Q: What does r²SCAN + spin-orbit coupling give for Ni$_2$Rh$_4$IrPt [#123]?
A: The spin part of the magnetisation is 0.42 T.

Q: What does r²SCAN + spin-orbit coupling give for La$_2$Ni$_{12}$Cu$_5$ [#166]?
A: The spin part of the magnetisation is 0.16 T.

Task: estimate the r²SCAN + spin-orbit coupling result for VCrMn2 [P4/mmm].
Answer: spin part of the magnetisation 0.20 T

Q: What does r²SCAN + spin-orbit coupling give for Mn$_3$Ir [#123]?
A: The spin part of the magnetisation is 0.92 T.

Q: What does r²SCAN + spin-orbit coupling give for MgTaCo$_4$ [#216]?
A: The spin part of the magnetisation is 0.79 T.

Q: What does r²SCAN + spin-orbit coupling give for K$_2$LiMnH$_6$ [#164]?
A: The spin part of the magnetisation is 0.17 T.

Task: estimate the r²SCAN + spin-orbit coupling result for Sc2Co2Cu [P4/mbm].
Answer: spin part of the magnetisation 0.22 T

Task: estimate the r²SCAN + spin-orbit coupling result for Rb$_3$VF$_6$ [#12].
Answer: spin part of the magnetisation 0.13 T

Q: What does r²SCAN + spin-orbit coupling give for CoCrSe$_4$ [#10]?
A: The spin part of the magnetisation is 0.27 T.

Q: What does r²SCAN + spin-orbit coupling give for L10 CoNi [P4/mmm]?
A: The spin part of the magnetisation is 1.42 T.
In the lab, Co0.5Ni0.5 (alloy, fcc, Fm-3m) shows a saturation moment per atom of 1.173 μB (298 K).

Task: estimate the r²SCAN + spin-orbit coupling result for V$_5$Mo$_4$Pd [#123].
Answer: spin part of the magnetisation 0.13 T

Task: estimate the r²SCAN + spin-orbit coupling result for Ta$_2$NbFe$_3$ [#123].
Answer: spin part of the magnetisation 0.41 T

Q: What does r²SCAN + spin-orbit coupling give for Fe$_2$NiCu [#47]?
A: The spin part of the magnetisation is 1.63 T.

Q: What does r²SCAN + spin-orbit coupling give for Fe5Co24 [I-43m]?
A: The spin part of the magnetisation is 2.10 T.

Task: estimate the r²SCAN + spin-orbit coupling result for Fe$_2$AuAl [#139].
Answer: spin part of the magnetisation 1.14 T

Task: estimate the r²SCAN + spin-orbit coupling result for Fe$_2$MnGa [#216].
Answer: spin part of the magnetisation 1.89 T